Simulation summary

TaNbC2 in Cm was studied in r2SCAN meta-GGA, where its volume of the conventional unit cell equals 268.8 Å³, its number of formula units Z equals 6 and its volume per atom equals 11.20 Å³.

tetragonal Sc2HfZnN in P4/mmm, No. 123 was studied in GGA-PBEsol, where its volume of the conventional unit cell (5 atoms) equals 81.65 Å³.

trigonal GaAlN2 in P3m1, No. 156 was studied in PBEsol+D3, where its volume of the conventional unit cell (4 atoms) equals 43.57 Å³.

orthorhombic Na2ScTe2F in Cmmm, No. 65 was studied in SevenNet-0 (machine-learned potential), where its volume of the conventional unit cell (12 atoms) equals 314.2 Å³.

Within r2SCAN meta-GGA, tetragonal HfRhNiZn in I-4m2, No. 119 is found to have a volume of the conventional unit cell of 115.3 Å³ and a number of formula units Z of 2.

RbC4O2N2H3S in C2/m was studied in r2SCAN meta-GGA, where its volume of the conventional unit cell equals 675.0 Å³, its number of formula units Z equals 4 and its volume per atom equals 12.98 Å³.

Within r2SCAN meta-GGA, BaAuSn2Ge in I4mm is found to have a volume of the conventional unit cell (10 atoms) of 264.4 Å³ and a volume per atom of 26.44 Å³.

Within GGA-PBEsol, trigonal TiZr2N3 in P-3m1, No. 164 is found to have a volume of the conventional unit cell (Z = 1) of 65.83 Å³ and a volume per atom of 10.97 Å³.

Within BEEF-vdW, cubic ZrMnRhGe in F-43m, No. 216 is found to have a volume of the conventional unit cell (16 atoms) of 240.2 Å³ and a volume per atom of 15.01 Å³.

rhombohedral Bi2Sn3Te6 in R-3m, No. 166 was studied in r²SCAN+rVV10, where its volume of the conventional unit cell (hexagonal axes) equals 1109 Å³, its number of formula units Z equals 3 and its volume per atom equals 33.62 Å³.

Within r2SCAN meta-GGA, tetragonal MnPd3Ni12 in P4/mmm, No. 123 is found to have a volume of the conventional unit cell (16 atoms) of 185.9 Å³ and a volume per atom of 11.62 Å³.

Within PET-MAD-S 1.6 (machine-learned potential), orthorhombic GaAl in Cmmm, No. 65 is found to have a volume of the conventional unit cell of 263.7 Å³ and a number of formula units Z of 8.